DFT results

## WV₂O₆ [P4₂/mnm]
r²SCAN+U with independent particles and r²SCAN+U's gap, where absorption reaches 1 per μm results
photon energy at α = 1 × 10⁴ cm⁻¹: 1.10 eV